Computed values

Within vdW-DF2, MgHf3ZrZn in I4/mmm is found to have an electronic density of states near the Fermi level (within about 0.4 eV) of 0.907 states/eV per atom and a ΔE_mix vs. P4/mmm MgZr4Zn and P4/mmm MgHf4Zn of 5.483 meV atom⁻¹.
GeSi3C in Cm, No. 8 was studied in GFN1-xTB (tight binding), where its electronic density of states near the Fermi level (within about 0.4 eV) equals 0.117 states/eV per atom.
Within hybrid DFT (HSE06), AgZn7Ga4 in P-3m1, No. 164 is found to have an electronic density of states near the Fermi level (within about 0.4 eV) of 0.272 states/eV per atom.
A neutral Hf-site vacancy (12-fold site) in Hf2Zr2O in P4/mmm, No. 123 (40-atom cell) was studied in rev-vdW-DF2, where its electronic density of states near the Fermi level (within about 0.4 eV) equals 0.843 states/eV per atom.
Within MVS, a neutral C-on-Al antisite (3-fold site) in GdAl3C3 in P63/mmc (42-atom cell) is found to have an electronic density of states near the Fermi level (within about 0.4 eV) of 0.070 states/eV per atom, a spin polarisation of the electronic states near the Fermi level of 28.42 %, a total spin magnetic moment of the cell of 42.73 μ_B and a largest atomic spin magnetic moment of 6.806 μ_B.
A neutral O-site vacancy (site 5 of 12) in ZnV2O4 in P3m1, No. 156 (42-atom cell) was studied in r2SCAN+rVV10, where its electronic density of states near the Fermi level (within about 0.4 eV) equals 0.383 states/eV per atom, its spin polarisation of the electronic states near the Fermi level equals 99.66 %, its total spin magnetic moment of the cell equals 24 μ_B and its largest atomic spin magnetic moment equals 1.965 μ_B.
Within r2SCAN+SOC, Nb3C2 in P4/mbm, No. 127 is found to have an electronic density of states near the Fermi level (within about 0.4 eV) of 0.428 states/eV per atom.
Ag5Sn in P2/m, No. 10 was studied in DFT-LDA, where its electronic density of states near the Fermi level (within about 0.4 eV) equals 0.298 states/eV per atom.